r²SCAN predicts that CsCl-type PdIn has a superconducting gap of 0.085 meV, a London penetration depth of 30 nm, a coherence length of 2000 nm, a Sommerfeld coefficient with phonon enhancement of 2.1 mJ/(K² mol of formula units), a states of both spins at Fermi level of 0.31 per eV per atom and a plasma energy of 8.0 eV. r²SCAN predicts that YZn5 [P6/mmm] has a superconducting gap of 0.033 meV, a London penetration depth of 43 nm, a coherence length of 3600 nm, a Sommerfeld coefficient with phonon enhancement of 5.7 mJ/(K² mol of formula units), a states of both spins at Fermi level of 0.29 per eV per atom and a plasma energy of 5.4 eV. r²SCAN predicts that ScSn2 [I41/amd] has a superconducting gap of 0.17 meV, a gap spread of 29 %, a London penetration depth of 56 nm, a coherence length of 450 nm, a Sommerfeld coefficient with phonon enhancement of 5.7 mJ/(K² mol of formula units) and a states of both spins at Fermi level of 0.53 per eV per atom. r²SCAN gives ZrNi4P2 [P42/mnm] a superconducting gap of 0.086 meV, a London penetration depth of 70 nm, a coherence length of 420 nm, a Sommerfeld coefficient with phonon enhancement of 21 mJ/(K² mol of formula units), a states of both spins at Fermi level of 0.88 per eV per atom and a plasma energy of 3.4 eV.